Simulation summary

Formula & Symmetry & Functional & Result \\
\hline
ZrTi2Pt & Ama2 & hybrid DFT (HSE06) & unit cell volume (Z = 4) 275.2 Å³; volume per atom 17.20 Å³ \\
Cd2PbSe3 & I-4m2 & MS2 & unit cell volume 381.6 Å³; number of formula units Z 2 \\